{"formula": "Ag2PSe3", "sg": "P212121", "case": "point defect N(Se), 4a (0.24, 0.2, 0.79), allowed μi giving the lowest defect ΔHf", "xc": "r2SCAN with HSE06 band edges", "remark": "further charges may be stable", "formation energy (charge 0, Fermi level at VBM) [eV]": 2.77, "formation energy (charge -1, Fermi level at VBM) [eV]": 3.15}
{"formula": "chalcopyrite-type ZnSiP2", "case": "point defect P(i), at the defect's most favorable μ limit", "xc": "r2SCAN with HSE06 band edges", "formation energy (charge +3, Fermi level at VBM) [eV]": 2.86, "formation energy (charge +2, Fermi level at VBM) [eV]": 2.40, "formation energy (charge +1, Fermi level at VBM) [eV]": 2.56, "formation energy (charge 0, Fermi level at VBM) [eV]": 3.51, "formation energy (charge -1, Fermi level at VBM) [eV]": 4.86}